Computed values

| Compound | Symmetry | Theory | Atomic volume [Å^3/atom] |
|---|---|---|---|
| ordered IrAl0.5Ga0.5 | Fm-3m | PET-MAD-S 1.6 (machine-learned potential) | 14 |